crystal & space group & method & remark & result \\
\hline
ordered Ga0.4Al0.6Sb & Cm, monoclinic & r2SCAN meta-GGA & - & cell volume 585.7 Å³; number of atoms in the cell 20 \\
Ca2TeI2 & Immm & HSE06+D3 & - & unit cell volume (Z = 2) 363.8 Å³; volume per atom 36.38 Å³ \\
Pb4SSeTe2 & Pmmm, orthorhombic & PET-OMat-S (machine-learned potential) & - & cell volume 257.7 Å³; number of formula units Z 1 \\
TaMoS4 & P-6m2, hexagonal & r2SCAN+D3(BJ)-ATM & - & cell volume V (6 atoms) 113.4 Å³ \\
Au8Ag3 & C2/m & EAM (force field) & - & unit cell volume 369.5 Å³; number of atoms in the cell 22; volume per atom 16.79 Å³ \\
BeHg3S4 & I-42m, tetragonal & GGA-PBEsol & - & unit cell volume (Z = 2) 351.4 Å³; volume per atom 21.97 Å³ \\
Ca2ZnN2 & I4/mmm, tetragonal & PET-OMAD-S (machine-learned potential) & - & cell volume 156.2 Å³; number of formula units Z 2 \\
L12 FePt3 & Pm-3m, cubic & GGA-PBEsol & not the ground state & unit-cell volume (Z = 1) 57.39 Å³; volume per atom 14.35 Å³ \\
Fr2MgH4 & C2/m, monoclinic & r2SCAN+rVV10 & - & unit cell volume (28 atoms) 671.2 Å³; volume per atom 23.97 Å³ \\
Hg2MgTe3 & P3m1 & AM05 & - & unit-cell volume 212.9 Å³; number of formula units Z 1 \\
Na2MgZnB2N4 & C222 & r2SCAN meta-GGA & - & volume of the unit cell (20 atoms) 288.7 Å³ \\
CoCuAl2 & Pmn21 & SevenNet-l3i5 (machine-learned potential) & - & volume of the conventional unit cell 101.2 Å³; number of atoms in the cell 8 \\
Al4Sb3N & P-43m, cubic & MACE-MPA-0 (machine-learned potential) & - & unit cell volume 187.3 Å³; number of atoms in the cell 8 \\
SrSn3S4 & R3m & r2SCAN+rVV10 & - & unit-cell volume (hexagonal axes) 635.3 Å³; number of formula units Z 3 \\
defect chalcopyrite CdAl2Te4 & - & GGA-PBE & - & unit-cell volume (14 atoms) 469.9 Å³ \\
TaMoCN & P3m1 & MACE-MPA-0 (machine-learned potential) & - & unit cell volume (4 atoms) 43.26 Å³ \\
In5Ga2NAs6 & R3m, rhombohedral & GGA-PBEsol & - & cell volume V (hexagonal axes, 42 atoms) 1037 Å³ \\
ZrIn2Al & I-4m2, tetragonal & DFT-LDA & - & volume of the unit cell 158.8 Å³; number of formula units Z 2 \\
LiAuTe & F-43m & HSEsol & - & volume of the conventional unit cell 258.0 Å³; number of atoms in the cell 12 \\
Ti3Zn2O & P4132 & GGA-PBEsol & - & cell volume (24 atoms) 307.3 Å³ \\
CuAgHgSnSe4 & I-4, tetragonal & HSE06 hybrid DFT & - & volume of the conventional unit cell (Z = 2) 424.2 Å³ \\
Be8Se7O & P3m1 & GGA-PBEsol & - & unit cell volume (16 atoms) 246.7 Å³ \\
Li2NiF5 & Immm, orthorhombic & r2SCAN+U & - & unit cell volume 175.7 Å³; number of formula units Z 2 \\
In3GaN4 & P3m1, trigonal & GGA-PBEsol & - & cell volume 115.6 Å³; number of formula units Z 1 \\